DFT results

Task: estimate the rev-vdW-DF2 result for SnS [#156] (remark: doubtful: it relaxed to a cell whose proportions differ from the given one's by over 8%).
Answer: cell volume V (2 atoms) 54.72 Å³